DFT results

Calculations on a V_La center in rhombohedral GaLaO₃ (space group No. 167) (in the growth that favours it most) with r2SCAN with HSE06 band edges (remark: further charges may be stable) yield a defect formation energy of the +3 charge state for EF at the valence band edge of 3.97 eV, a defect formation energy of the +1 charge state for EF at the valence band edge of 4.47 eV, a defect formation energy of the 0 charge state for EF at the valence band edge of 5.64 eV, a defect formation energy of the -1 charge state for EF at the valence band edge of 6.88 eV, a defect formation energy of the -2 charge state for EF at the valence band edge of 7.23 eV and a defect formation energy of the -3 charge state for EF at the valence band edge of 8.58 eV.

With r2SCAN with HSE06 band edges, we obtain for an Er_Mg center in orthorhombic MgO₃Si perovskite (in the growth that favours it most) (remark: further charges may be stable) a defect formation energy of the +1 charge state for EF at the valence band edge of -3.34 eV and a defect formation energy of the -1 charge state for EF at the valence band edge of 11.72 eV.